At the r2SCAN level, KBiO2 (C2/c) shows a phonon entropy at 50 K of 17.6 J/(mol K), a phonon entropy at 100 K of 44.8 J/(mol K), a phonon entropy at 200 K of 90.0 J/(mol K), a phonon entropy at 298 K of 122.8 J/(mol K), a phonon entropy at 600 K of 187.2 J/(mol K) and a phonon entropy at 1000 K of 237.2 J/(mol K).

According to r2SCAN, GdLiCl₄ (I4₁/a, No. 88) has a phonon entropy at 50 K of 24.0 J/(mol K), a phonon entropy at 100 K of 70.8 J/(mol K), a phonon entropy at 200 K of 148.2 J/(mol K), a phonon entropy at 298 K of 201.6 J/(mol K), a phonon entropy at 600 K of 302.4 J/(mol K) and a phonon entropy at 1000 K of 378.0 J/(mol K).

At the r2SCAN level, ordered Mg₀.₅Cd₀.₅PuO₄ (Cmmm, No. 65) shows a phonon entropy at 50 K of 10.8 J/(mol K), a phonon entropy at 100 K of 35.4 J/(mol K), a phonon entropy at 200 K of 88.8 J/(mol K), a phonon entropy at 298 K of 132.6 J/(mol K), a phonon entropy at 600 K of 225.6 J/(mol K) and a phonon entropy at 1000 K of 298.8 J/(mol K).

At the r2SCAN level, AgLa₂P₂O (C2/m, No. 12) shows a phonon entropy at 50 K of 22.2 J/(mol K), a phonon entropy at 100 K of 67.2 J/(mol K), a phonon entropy at 200 K of 141.6 J/(mol K), a phonon entropy at 298 K of 194.4 J/(mol K), a phonon entropy at 600 K of 294.0 J/(mol K) and a phonon entropy at 1000 K of 369.0 J/(mol K).